## trigonal VNbCN in P3m1
DFT-PBEsol results
unit cell volume: 38.58 Å³
number of atoms in the cell: 4

## NiPd3Au2Sn8 in Pm
DFT-PBEsol results
unit-cell volume: 294.9 Å³
number of atoms in the cell: 14

## monoclinic ScNbTe₅ in P2₁/m
r2SCAN+rVV10 results
cell volume: 409.6 Å³
number of atoms in the cell: 14
volume per atom: 29.26 Å³

## rhombohedral Be₂SiO₄ in R-3
DFT-PBE results
conventional cell volume (hexagonal axes, Z = 18): 1143 Å³

## tetragonal AgCu₇ in P4/mmm
SevenNet-l3i5 (machine-learned potential) results
unit-cell volume: 101.2 Å³
number of formula units Z: 1

## Pt4SiGe3 in Pmm2
DFT-r2SCAN results
cell volume: 159.7 Å³
number of formula units Z: 1

## TaPtS2Se2 in P2/m
rev-vdW-DF2 results
conventional cell volume (Z = 1): 125.4 Å³

## hexagonal SnCo₃Ge₂ in P6/mmm
DFT-r2SCAN results
unit cell volume (6 atoms): 85.83 Å³
volume per atom: 14.31 Å³

## trigonal Na₂BaMgPNO₈ in P3
PET-OMAD-S (machine-learned potential) results
cell volume (Z = 1): 165.2 Å³

## orthorhombic InGaAl₃Sb₅ in Imm2
PET-OMAD-S (machine-learned potential) results
cell volume V (20 atoms): 600.8 Å³

## triclinic C₉H₁₃FN₆O₃ in P-1
r2SCAN+rVV10 results
cell volume V: 551.7 Å³
number of formula units Z: 2

## HfRhPd2 in P4/mmm
DFT-r2SCAN results
volume of the conventional unit cell: 62.00 Å³
number of atoms in the cell: 4

## NiRuP in F-43m
DFT-r2SCAN results
unit cell volume: 152.8 Å³
number of formula units Z: 4

## HgCd3SeTe3 in R3m
DFT-r2SCAN results
conventional cell volume (hexagonal axes, 24 atoms): 810.4 Å³

## rhombohedral MgTiN₂ in R-3m
PET-OMAD-S+D3(BJ) (machine-learned potential) results
volume of the conventional unit cell (hexagonal axes, Z = 3): 113.1 Å³

## double perovskite Sr₂MgReO₆
DFT-r2SCAN results
cell volume V: 244.8 Å³
number of formula units Z: 2